DFT results

monoclinic titanium monoxide / r2SCAN+U / rms displacement at 298 K (Ti, a) 0.058 Å / rms displacement at 298 K (Ti, b) 0.059 Å / rms displacement at 298 K (Ti, c) 0.062 Å / rms displacement at 298 K (O, a) 0.067 Å / rms displacement at 298 K (O, b) 0.068 Å / rms displacement at 298 K (O, c) 0.066 Å
Sr2BN2F in Pnma, No. 62 / r2SCAN meta-GGA / rms displacement at 298 K (N, a) 0.108 Å / rms displacement at 298 K (N, b) 0.119 Å / rms displacement at 298 K (N, c) 0.106 Å / rms displacement at 298 K (F, a) 0.107 Å / rms displacement at 298 K (F, b) 0.108 Å / rms displacement at 298 K (F, c) 0.110 Å
Sr2PdPtO6 in R-3, No. 148 / r2SCAN meta-GGA / rms displacement at 298 K (Sr, c) 0.086 Å / rms displacement at 298 K (Sr, perpendicular to c) 0.080 Å / rms displacement at 298 K (Pd, c) 0.056 Å / rms displacement at 298 K (Pd, perpendicular to c) 0.056 Å / rms displacement at 298 K (Pt, c) 0.055 Å / rms displacement at 298 K (Pt, perpendicular to c) 0.055 Å
Fe2P-type palladium silicide / r2SCAN meta-GGA / rms displacement at 298 K (Pd, c) 0.087 Å / rms displacement at 298 K (Pd, perpendicular to c) 0.102 Å / rms displacement at 298 K (Si, c) 0.105 Å / rms displacement at 298 K (Si, perpendicular to c) 0.079 Å